DFT results

Within r2SCAN+rVV10, TiSi2(010) [Cmcm] grown on AgInTe2(110) is found to have a d_min (film–substrate) of 2.58 Å and an interfacial dipole energy of -0.94 eV.